zincblende CdTe was studied in r2SCAN meta-GGA, where its cell volume V equals 282.0 Å³ and its number of atoms in the cell equals 8. tetragonal intermetallic Mg₈Pb (I4/mmm) was studied in r2SCAN meta-GGA, where its volume of the unit cell (Z = 2) equals 415.4 Å³. Within HSE06+D3, BaHI (P4/nmm) is found to have a unit-cell volume of 163.4 Å³, a number of atoms in the cell of 6 and a volume per atom of 27.23 Å³. tetragonal Sn₂HfZrO₆ (tin hafnium zirconium oxide) (P4/mmm) was studied in GGA-PBEsol, where its cell volume V equals 139.5 Å³ and its number of atoms in the cell equals 10. tetragonal As4 Be1 Ge2 Zn1 (I-4) was studied in HISS, where its unit cell volume equals 333.6 Å³, its number of formula units Z equals 2 and its volume per atom equals 20.85 Å³. Within AM05, hexagonal intermetallic MnBi (P6₃/mmc) is found to have a conventional cell volume of 86.95 Å³ and a number of atoms in the cell of 4. tetragonal BaLa₂HfO₆ (barium lanthanum hafnium oxide) (P4/mmm) was studied in PET-OMat-S (machine-learned potential), where its cell volume V (Z = 1) equals 179.5 Å³. Within r2SCAN+D3(BJ)-ATM+SOC, tetragonal WRu₂Ge (tungsten ruthenium germanide) (P4/mmm) is found to have a cell volume of 55.88 Å³ and a number of atoms in the cell of 4.